First-principles data

Calculations on V2C (P-3m1, trigonal) with DFT-HSE06 yield a unit cell volume of 31.46 Å³, a number of formula units Z of 1 and a volume per atom of 10.49 Å³. Calculations on MgTaPtAu (P4mm, tetragonal) with DFT-PBEsol yield a unit cell volume of 65.37 Å³ and a number of atoms in the cell of 4. Calculations on Cs2Ag2TiTe4 (P42/mcm) with DFT-PBE yield a unit cell volume (18 atoms) of 670.9 Å³. With DFT-PBE, we obtain for Ag2AlGaTe4 (I-4, tetragonal) a unit cell volume (16 atoms) of 504.6 Å³. With DFT-r2SCAN, we obtain for Ba2HgS3 (Pnma, orthorhombic) a unit cell volume of 683.8 Å³, a number of formula units Z of 4 and a volume per atom of 28.49 Å³. Calculations on KS9 (C2) with DFT-PBEsol yield a unit cell volume of 1218 Å³ and a number of formula units Z of 4. Calculations on Nb2Mo2O11 (R-3m, rhombohedral) with r2SCAN+D3(BJ) yield a unit cell volume (hexagonal axes) of 691.8 Å³ and a number of atoms in the cell of 45. With DFT-r2SCAN, we obtain for Tl2AgPdF6 (Fm-3m, cubic) a unit cell volume (40 atoms) of 652.0 Å³. Calculations on Na2SnS2Te (Imm2, orthorhombic) with DFT-r2SCAN yield a unit cell volume (Z = 2) of 382.6 Å³ and a volume per atom of 31.88 Å³. With DFT-r2SCAN, we obtain for Fe4PdPt4 (I4/mmm) a unit cell volume (Z = 2) of 254.9 Å³. Calculations on Cr5Sn (Cmmm, orthorhombic) with DFT-PBEsol yield a unit cell volume of 150.5 Å³, a number of formula units Z of 2 and a volume per atom of 12.54 Å³. Calculations on Li2SrSnTeSe3 (Cm) with BLYP (remark: doubtful: it relaxed to a cell whose proportions differ from the given one's by over 8%) yield a unit cell volume of 486.7 Å³ and a number of formula units Z of 2. With DFT-r2SCAN, we obtain for Sn4Si (I4_1/a, tetragonal) a unit cell volume (20 atoms) of 636.4 Å³. Calculations on Hf3LiAl2 (P4/mmm, tetragonal) with DFT-HSE06 yield a unit cell volume of 115.0 Å³ and a number of atoms in the cell of 6. Calculations on MoNbCo6 (P-6m2, hexagonal) with PET-OMat-S (machine-learned potential) yield a unit cell volume of 94.05 Å³, a number of atoms in the cell of 8 and a volume per atom of 11.76 Å³. Calculations on Y2GeSiO7 (Cm, monoclinic) with DFT-PBEsol yield a unit cell volume of 296.3 Å³ and a number of atoms in the cell of 22. Calculations on Ca4N2HCl (R-3m, rhombohedral) with DFT-PBEsol yield a unit cell volume (hexagonal axes) of 408.0 Å³ and a number of formula units Z of 3. With HSEsol+SOC, we obtain for Hg4AgAl3 (P4/mmm, tetragonal) a unit cell volume (8 atoms) of 152.0 Å³ and a volume per atom of 19.00 Å³. Calculations on LuWO4Cl (P-1, triclinic) with r2SCAN+rVV10 yield a unit cell volume (14 atoms) of 231.4 Å³ and a volume per atom of 16.53 Å³. Calculations on NbSbO5 (Cc) with r2SCAN+rVV10 yield a unit cell volume of 325.9 Å³ and a number of formula units Z of 4. With DFT-r2SCAN, we obtain for SrHfPtAu2 (P2_1/m, monoclinic) a unit cell volume of 1764 Å³ and a number of atoms in the cell of 80. Calculations on Er2CBi (P6_3/mmc, hexagonal) with DFT-r2SCAN yield a unit cell volume of 174.9 Å³ and a number of formula units Z of 2. With DFT-r2SCAN, we obtain for SrGdF5 (P4/mmm) a unit cell volume of 93.51 Å³ and a number of atoms in the cell of 7. With DFT-PBE, we obtain for Au2Ni3Sn2 (Cm, monoclinic) a unit cell volume of 237.6 Å³ and a number of atoms in the cell of 14. With DFT-r2SCAN, we obtain for Ag2F5 (P-1) a unit cell volume (Z = 4) of 389.8 Å³ and a volume per atom of 13.92 Å³. Calculations on YLuPt2Sb2 (P-4m2) with DFT (LDA) yield a unit cell volume (6 atoms) of 133.0 Å³ and a volume per atom of 22.16 Å³. Calculations on cubic perovskite GeTiO3 with revPBE yield a unit cell volume (5 atoms) of 59.32 Å³. Calculations on SiO2 (P6_222, hexagonal) with rigid-ion Morse (force field) yield a unit cell volume of 124.6 Å³, a number of atoms in the cell of 9 and a volume per atom of 13.85 Å³. Calculations on K5Co3O8 (I-4) with r2SCAN+U yield a unit cell volume of 557.8 Å³ and a number of formula units Z of 2. Calculations on K2ZnCdSTe2 (Cm, monoclinic) with DFT-r2SCAN yield a unit cell volume of 443.7 Å³ and a number of formula units Z of 2. Calculations on TiAgAl2 (P4/mmm, tetragonal) with EAM (force field) (remark: doubtful: it relaxed to a cell whose proportions differ from the given one's by over 8%) yield a unit cell volume of 69.04 Å³ and a number of atoms in the cell of 4. Calculations on Sr2ZrPbO6 (R3, rhombohedral) with DFT-r2SCAN (remark: doubtful) yield a unit cell volume (hexagonal axes, 30 atoms) of 429.7 Å³ and a volume per atom of 14.32 Å³.